First-principles data

We ran r²SCAN on Ca2SnS3 (P-3m1, No. 164) and found that its volume of the unit cell (6 atoms) is 143.2 Å³ and its volume per atom is 23.86 Å³.
When W2TaN3 (P-6m2, No. 187) is calculated with DFT-LDA, the conventional cell volume (Z = 1) is 60.51 Å³ and the volume per atom is 10.09 Å³.
When Ba2AuO3 (Cmcm) is calculated with r2SCAN+rVV10, the unit cell volume is 873.6 Å³ and the number of formula units Z is 8.
When Si5O4N4 (Pmc21) is calculated with GGA-PBEsol, the unit cell volume is 314.3 Å³ and the number of atoms in the cell is 26.